With DFT (r2SCAN), we obtain for AlFeMn (I4mm) a distance to the convex hull of 96 meV per atom, an atomization energy per atom of 3.97 eV atom⁻¹, a Fermi-level density of states of 1.09 per eV per atom, a band-structure Sommerfeld coefficient γ_band of 7.68 mJ/(mol K²) and a density of 5.74 g/cm3.

With DFT (r2SCAN), we obtain for Cu₈O₇ (I4̄m2) a phonon contribution to the entropy (T = 50 K) of 30 J/(mol K), a phonon contribution to the entropy (T = 100 K) of 100 J/(mol K), a phonon contribution to the entropy (T = 200 K) of 236 J/(mol K), a phonon contribution to the entropy (T = 298 K) of 345 J/(mol K), a phonon contribution to the entropy (T = 600 K) of 576 J/(mol K) and a phonon contribution to the entropy (T = 1000 K) of 760 J/(mol K).